First-principles data

* Zn2ZrGe2 (Cmcm), (001) surface, 5.7 Å film: r2SCAN work function 4.5 eV